formula; symmetry; method; V/N [Å^3/atom]
orthorhombic Sc3Pt2Ga; Immm, no. 71; PBEsol; 18.3
RuPtAg; P4/nmm; r2SCAN; 15.2
Pb15VS48; P1; r2SCAN+rVV10; 25.9
Cr2CoB2; Cmmm; r2SCAN; 9.1